Cd2SnSiAs4 (Ama2); r²SCAN; formation energy from the elements: -0.2 eV per atom
LiRuSi2O6 (R3); HSE06; formation energy from the elements: -2.0 eV per atom
MoTaO4 (P-421m); PBEsol; formation energy from the elements: -2.3 eV per atom
Ag3Au7Al2 (P-1); r²SCAN; formation energy from the elements: -0.1 eV per atom
HgMn4S2Te3 (R3m); MACE-MPA-0 (machine-learned potential) (remark: not the ground state); formation energy from the elements: -0.3 eV per atom
Ru2Ir3 (C2/c); r²SCAN; formation energy from the elements: 0.0 eV per atom
nitrogen (N) (P42/mnm); r2SCAN+rVV10; formation energy from the elements: 0.0 eV per atom
BaSn (Cmcm); r²SCAN; formation energy from the elements: -0.8 eV per atom
Sc3NpS6 (P21/m); r²SCAN; formation energy from the elements: -2.2 eV per atom
InAl3As4 (P-43m); HSE06; formation energy from the elements: -0.5 eV per atom
K3Ho(PO4)2 (P21/m); r²SCAN; formation energy from the elements: -2.8 eV per atom
PbFBr (P4/nmm); PET-MAD-S 1.6 (machine-learned potential) (remark: doubtful: it includes the strain energy of another functional's geometry); formation energy from the elements: -1.9 eV per atom
Ca3LaGe4 (Imm2); r²SCAN; formation energy from the elements: -0.8 eV per atom
NaKS (P4/nmm); PBEsol+D3(BJ); formation energy from the elements: -1.0 eV per atom
Sc8CO3N4 (R-3m); r²SCAN; formation energy from the elements: -2.5 eV per atom
Ag2BeGeSe4 (I-4); r2SCAN+rVV10; formation energy from the elements: -0.4 eV per atom
PbCdSn2Sb4 (I-4); rSCAN (remark: doubtful: it includes the strain energy of another functional's geometry); formation energy from the elements: 0.0 eV per atom
MgCdHgS3 (C222); r²SCAN; formation energy from the elements: -0.9 eV per atom
TlAsSe2 (P21/c); BLYP (remark: it relaxed far from the starting structure); formation energy from the elements: -0.3 eV per atom
PtSi2O6 (P-3); r²SCAN; formation energy from the elements: -2.2 eV per atom
Pb2NbSnO6 (P4/mmm); r2SCAN+rVV10 (remark: doubtful: it includes the strain energy of another functional's geometry); formation energy from the elements: -1.9 eV per atom
B3Al4P3As4 (R3m); mBEEF (remark: doubtful: it includes the strain energy of another functional's geometry); formation energy from the elements: -0.3 eV per atom
Ni3PdAg (C2/c); PET-OMat-S (machine-learned potential); formation energy from the elements: 0.1 eV per atom
Mo4Al3 (Fmmm); vdW-DF2 (remark: doubtful: it includes the strain energy of another functional's geometry); formation energy from the elements: -0.1 eV per atom